First-principles data

r2SCAN+rVV10 run on Mo₃Co₄ZnGe₄ (molybdenum cobalt zinc germanide) (I4̄2m) finished: conventional cell volume = 344.6 Å³, number of formula units Z = 2, volume per atom = 14.36 Å³
MACE-MPA-0 (machine-learned potential) run on CdZnSeTe (P3m1) finished: unit-cell volume (8 atoms) = 239.6 Å³, volume per atom = 29.95 Å³
vdW-DF-C09 run on hcp In finished: unit-cell volume = 52.88 Å³, number of atoms in the cell = 2
DFT (r2SCAN) run on YbCuAs₂ (ytterbium copper arsenide) (P4/nmm) finished: cell volume V = 147.8 Å³, number of atoms in the cell = 8
DFT (r2SCAN) run on La₄Sc₄CO₁₀ (C2/m) finished: volume of the unit cell = 533.5 Å³, number of atoms in the cell = 38, volume per atom = 14.04 Å³
r2SCAN+rVV10 run on NaGaSiTe₄ (I4̄) finished: unit cell volume (Z = 2) = 461.0 Å³
DFT-LDA run on γ-FeSi₂ finished: unit cell volume = 150.4 Å³, number of atoms in the cell = 12
DFT (r2SCAN) run on Y₂ZrInN (yttrium zirconium indium nitride) (P4/mmm) finished: cell volume V (Z = 1) = 104.8 Å³
DFT (PBEsol) run on triclinic CuWO₄ finished: unit-cell volume = 133.1 Å³, number of atoms in the cell = 12, volume per atom = 11.09 Å³
DFT-LDA run on cubic ZrO2 (Fm-3m) finished: volume of the conventional unit cell = 128.1 Å³, number of formula units Z = 4
DFT (r2SCAN) run on FeNiB (iron nickel boride) (Fmmm) finished: unit cell volume (Z = 24) = 636.5 Å³, volume per atom = 8.840 Å³
r2SCAN+U run on NiCo3O8 (C2/m) finished: unit-cell volume (24 atoms) = 244.1 Å³, volume per atom = 10.17 Å³
DFT (PBE) run on Cs3BiO4 (P-421c) finished: unit-cell volume (16 atoms) = 447.8 Å³, volume per atom = 27.99 Å³
DFT (PBEsol) run on intermetallic MoAg (P4/nmm) finished: unit cell volume = 64.65 Å³, number of formula units Z = 2
PET-OMAD-S (machine-learned potential) run on B₂NP (P3m1) finished: unit cell volume = 34.70 Å³, number of atoms in the cell = 4
r2SCAN+U run on SrNi2F6 (P-31m) finished: volume of the conventional unit cell = 124.9 Å³, number of formula units Z = 1
bond-order (force field) run on CdZnTe2 (I-42d) finished: conventional cell volume (16 atoms) = 488.4 Å³
MACE-MPA-0 (machine-learned potential) run on intermetallic SrRuAl₂ (Cmcm) finished: cell volume = 358.5 Å³, number of atoms in the cell = 16
DFT (r2SCAN) run on PmScNpO₆ (promethium scandium neptunium oxide) (P3̄1c) finished: conventional cell volume = 259.4 Å³, number of atoms in the cell = 18, volume per atom = 14.41 Å³
hybrid DFT (HSE06) run on SrCaF₄ (strontium calcium fluoride) (P4/mmm) finished: conventional cell volume = 269.5 Å³, number of formula units Z = 3
PET-OMat-S (machine-learned potential) run on Ba₃HfMn₂O₉ (barium hafnium manganese oxide) (P3̄m1) finished: unit cell volume = 198.4 Å³, number of atoms in the cell = 15
hybrid DFT (HSE06) run on CdBi₂O₄ (cadmium bismuth oxide) (C2/m) finished: volume of the unit cell (14 atoms) = 229.4 Å³, volume per atom = 16.39 Å³
DFT (r2SCAN) run on V₅S₈ (vanadium sulfide) (C2/m) finished: cell volume = 452.1 Å³, number of atoms in the cell = 26
PET-OMat-S (machine-learned potential) run on Na₃Sr₃Sb₂Bi (P6̄2m) finished: unit cell volume (9 atoms) = 296.6 Å³